First-principles data

| compound | space group | system | theory | result |
|---|---|---|---|---|
| Cu(001)/HfSiO$_{4}$(101) (zircon structure) | - | - | r²SCAN+rVV10 with HSE06 band edges | E$_{c}$ − E$_{F}$ at the interface 3.51 eV |
| rhombohedral Sn$_{3}$GeTe$_{4}$ | #160 | - | r²SCAN+rVV10 | average Bader volume of Sn 25.7 Å³; average Bader volume of Ge 23.5 Å³; average Bader volume of Te 37.2 Å³ |
| BaSr3F8 | Pm-3m | at 300 K | r2SCAN | median heat-carrier MFP 35 nm; thermal-conductivity-weighted median phonon group velocity 2.6 km s⁻¹; κ-weighted median phonon relaxation time 11 ps |
| tetragonal Zr$_{6}$AgAl | #139 | - | r2SCAN | ε$_{2}$ at 0.5 eV excluding the intraband (Drude) term 54; ε$_{2}$ at 0.75 eV excluding the intraband (Drude) term 45; ε$_{2}$ at 1 eV excluding the intraband (Drude) term 34; ε$_{2}$ at 1.25 eV excluding the intraband (Drude) term 34; ε$_{2}$ at 1.5 eV excluding the intraband (Drude) term 31; ε$_{2}$ at 2 eV excluding the intraband (Drude) term 20 |